Simulation summary

Q: What does PET-MAD-S 1.6 (machine-learned potential) give for AlIn3N4 in P3m1, No. 156?
A: The conventional cell volume is 113.8 Å³, the number of formula units Z is 1 and the volume per atom is 14.22 Å³.

Task: estimate the PBEsol result for Mg2P4PbSi in I-4, No. 82.
Answer: volume of the conventional unit cell (16 atoms) 373.8 Å³

Q: What does rev-vdW-DF2 give for In2NP in P-6m2, No. 187?
A: The volume of the conventional unit cell (Z = 1) is 99.39 Å³.

Task: estimate the r2SCAN result for AgSbSe2 in P3m1, No. 156.
Answer: cell volume V 120.7 Å³ and number of formula units Z 1

Q: What does HSE06 give for As4Ba4Ge in P-43n, No. 218?
A: The cell volume is 2439 Å³ and the number of formula units Z is 8.

Task: estimate the r2SCAN result for Fe3Nb5 in Im-3m, No. 229.
Answer: conventional cell volume 249.0 Å³, number of formula units Z 2 and volume per atom 15.56 Å³

Task: estimate the HSE06 result for BiCo4In4Sb3 in P-43m, No. 215.
Answer: cell volume V 232.9 Å³, number of atoms in the cell 12 and volume per atom 19.41 Å³

Task: estimate the r2SCAN+rVV10 result for As2HfNi in P4/nmm, No. 129.
Answer: unit cell volume (8 atoms) 126.3 Å³

Task: estimate the r2SCAN result for LaMnC in P-1.
Answer: unit cell volume (Z = 4) 216.6 Å³ and volume per atom 18.05 Å³

Q: What does MACE-MPA-0 (machine-learned potential) give for Ni5Sn in C2/m?
A: The cell volume is 146.8 Å³ and the number of atoms in the cell is 12.

Task: estimate the r2SCAN result for HfSnZr in P4/nmm, No. 129.
Answer: volume of the unit cell 136.1 Å³ and number of atoms in the cell 6

Q: What does r2SCAN give for F8HgMg3 in P2/m, No. 10?
A: The volume of the unit cell is 144.9 Å³, the number of formula units Z is 1 and the volume per atom is 12.08 Å³.

Q: What does PET-OMat-S (machine-learned potential) give for CoSn in P21/c, No. 14?
A: The unit-cell volume is 126.9 Å³ and the number of formula units Z is 4.

Task: estimate the PBEsol result for MoO7Sr3Ti in I4mm, No. 107.
Answer: cell volume V (24 atoms) 311.7 Å³

Task: estimate the r2SCAN+D4 result for GeH4 in C2221, No. 20.
Answer: unit cell volume (Z = 4) 245.8 Å³

Task: estimate the PBEsol result for CCoReSi2Y2 in Cm, No. 8.
Answer: volume of the conventional unit cell (14 atoms) 223.2 Å³

Task: estimate the PET-OMat-S (machine-learned potential) result for Cr2FeGa in F-43m, No. 216.
Answer: cell volume (16 atoms) 193.1 Å³

Task: estimate the LDA result for GeMgS4Tl2 in I-42m, No. 121.
Answer: volume of the unit cell (16 atoms) 362.7 Å³

Task: estimate the BEEF-vdW result for La8SSeTe4W2 in C2/m, No. 12.
Answer: volume of the conventional unit cell 1032 Å³ and number of formula units Z 2

Q: What does r2SCAN give for calcium titanate-type Al2MgO4?
A: The volume of the conventional unit cell (Z = 4) is 238.6 Å³ and the volume per atom is 8.520 Å³.

Task: estimate the r2SCAN result for GeRuY2 in Fm-3m, No. 225.
Answer: unit cell volume 335.7 Å³, number of atoms in the cell 16 and volume per atom 20.98 Å³

Q: What does MACE-MPA-0 (machine-learned potential) give for BC2N in P2221, No. 17?
A: The cell volume V is 47.81 Å³ and the number of formula units Z is 2.

Q: What does r2SCAN give for As2LaNi3 in C2/m, No. 12?
A: The unit cell volume is 388.3 Å³ and the number of atoms in the cell is 24.

Q: What does r2SCAN give for Th3IrAs2 in P4/nmm?
A: The unit-cell volume is 318.8 Å³ and the number of atoms in the cell is 12.

Q: What does PBEsol give for ClF6K in R-3m, No. 166?
A: The cell volume V (hexagonal axes) is 367.1 Å³ and the number of atoms in the cell is 24.

Q: What does r2SCAN give for H6Mg2Sr in P4/mmm, No. 123?
A: The unit-cell volume is 114.2 Å³, the number of atoms in the cell is 9 and the volume per atom is 12.69 Å³.

Task: estimate the PBEsol result for Ti5Fe4Ir in P4/mmm.
Answer: cell volume V (Z = 1) 128.6 Å³ and volume per atom 12.86 Å³

Q: What does r2SCAN give for CdO6V2 in Amm2, No. 38?
A: The unit cell volume is 307.6 Å³, the number of atoms in the cell is 18 and the volume per atom is 17.09 Å³.

Q: What does r2SCAN+rVV10 give for Hf5Si3N in P63/mcm?
A: The conventional cell volume is 288.9 Å³, the number of atoms in the cell is 18 and the volume per atom is 16.05 Å³.

Task: estimate the PBE result for Ba3HfO9Sn2 in P4/mmm, No. 123.
Answer: volume of the unit cell (15 atoms) 221.0 Å³

Task: estimate the r2SCAN result for FeHf2Nb in Imm2, No. 44.
Answer: unit-cell volume 888.5 Å³ and number of formula units Z 12

Task: estimate the PET-OMAD-S (machine-learned potential) result for Ba2ZrPbO6 in I4/m.
Answer: cell volume 301.7 Å³, number of atoms in the cell 20 and volume per atom 15.09 Å³